gamma-Ti3O5 [C2/c] by r²SCAN+U → ∂Eg/∂p -19.1 meV/GPa, calculated band gap volume deformation potential 3.62 eV, calculated slope of the minimum direct gap vs. ln(V/V0) 3.62 eV, d(log moment)/d(log volume) 0.05, bulk modulus 190 GPa
monoclinic MgPTe3 [C2/m] by r²SCAN+rVV10 → ∂Eg/∂p -91.7 meV/GPa, calculated band gap volume deformation potential 1.89 eV, calculated slope of the minimum direct gap vs. ln(V/V0) 1.28 eV, bulk modulus 20.6 GPa
LiLa2IrO6 [P21/c] by r2SCAN → ∂Eg/∂p -14.2 meV/GPa, calculated band gap volume deformation potential 1.44 eV, calculated slope of the minimum direct gap vs. ln(V/V0) 0.79 eV, d(log moment)/d(log volume) 0.23, bulk modulus 102 GPa
orthorhombic GaInLa2Se5 [Cmc2_1] by r²SCAN+rVV10 → ∂Eg/∂p -245 meV/GPa, calculated band gap volume deformation potential 5.01 eV, calculated slope of the minimum direct gap vs. ln(V/V0) 4.58 eV, bulk modulus 20.5 GPa
K4Al3Si3O12Cl [P-43n] by r2SCAN → ∂Eg/∂p 44.8 meV/GPa, calculated band gap volume deformation potential -3.60 eV, calculated slope of the minimum direct gap vs. ln(V/V0) -3.60 eV, bulk modulus 80.2 GPa
trigonal Cr2NbO9Sr3 [P-3m1] by r²SCAN+U → ∂Eg/∂p -0.5 meV/GPa, calculated band gap volume deformation potential 0.08 eV, calculated slope of the minimum direct gap vs. ln(V/V0) -0.16 eV, d(log moment)/d(log volume) 0.47, bulk modulus 183 GPa
rhombohedral Cl4ORb6 [R-3c] by r²SCAN+rVV10 → ∂Eg/∂p 124 meV/GPa, calculated band gap volume deformation potential -2.10 eV, calculated slope of the minimum direct gap vs. ln(V/V0) -2.10 eV, bulk modulus 16.9 GPa
orthorhombic B2GeO8Tb2 [Pbcn] by r2SCAN (remark: 4f levels left out) → ∂Eg/∂p 21.9 meV/GPa, calculated band gap volume deformation potential -3.19 eV, bulk modulus 146 GPa
double perovskite La2LiNbO6 by r2SCAN → ∂Eg/∂p 6.3 meV/GPa, calculated band gap volume deformation potential -0.63 eV, calculated slope of the minimum direct gap vs. ln(V/V0) -0.46 eV, bulk modulus 101 GPa
CdS4Tm2 thiospinel by r2SCAN (remark: 4f levels left out) → ∂Eg/∂p -12.5 meV/GPa, calculated band gap volume deformation potential 0.89 eV, calculated slope of the minimum direct gap vs. ln(V/V0) 0.89 eV, bulk modulus 71.7 GPa
orthorhombic ErH2K3O10Si3 [Pnma] by r2SCAN (remark: 4f levels left out) → ∂Eg/∂p 118 meV/GPa, calculated band gap volume deformation potential -6.20 eV, calculated slope of the minimum direct gap vs. ln(V/V0) -6.20 eV, bulk modulus 52.7 GPa
CsInP2O7 [P21/c] by r2SCAN → ∂Eg/∂p 92.8 meV/GPa, calculated band gap volume deformation potential -5.12 eV, bulk modulus 55.1 GPa
cubic O7P2Sn [Pa-3] by r2SCAN → ∂Eg/∂p 127 meV/GPa, calculated band gap volume deformation potential -14.7 eV, calculated slope of the minimum direct gap vs. ln(V/V0) -14.7 eV, bulk modulus 116 GPa
C12H10BiCl3N2 [P-1] by r²SCAN+rVV10 → ∂Eg/∂p -137 meV/GPa, calculated band gap volume deformation potential 1.88 eV, calculated slope of the minimum direct gap vs. ln(V/V0) 1.80 eV, bulk modulus 13.7 GPa
triclinic O27Sr12Ti8 [P-1] by r²SCAN+U → ∂Eg/∂p -27.2 meV/GPa, calculated band gap volume deformation potential 3.70 eV, bulk modulus 136 GPa
tetragonal Br4Pa [I4_1/amd] by r²SCAN+rVV10 → ∂Eg/∂p -12.5 meV/GPa, calculated band gap volume deformation potential 0.41 eV, calculated slope of the minimum direct gap vs. ln(V/V0) 0.33 eV, d(log moment)/d(log volume) 0.16, bulk modulus 33.0 GPa